Fe₄RuZr₅ [P4/mmm] | DFT (r2SCAN) | incompressibility: 140 GPa
HfO₅Y₂ [P2₁/c] | DFT (r2SCAN) | EFG tensor eigenvalue Vzz for Hf: 36.8 ×10²¹ V/m² | η of the EFG at Hf: 0.74 | magnitude of CQ(Hf): 2996 MHz | highest zero-field quadrupole resonance frequency of the Hf nuclei: 604 MHz
AgCa₂CuLa₂P₄ [Cm] | DFT (r2SCAN) | crystal density: 4.427 g/cm^3 | mean nearest-neighbour distance: 2.707 angstrom | cell length a: 17.14 angstrom | lattice parameter b: 4.270 angstrom | c-axis lattice parameter: 7.415 angstrom | angle between the a and c axes of the conventional cell: 115.5 degrees
platinum(111) on indium phosphide (111)B | r2SCAN+rVV10 | shortest interatomic distance across the interface: 2.30 angstrom | interface dipole: 0.76 eV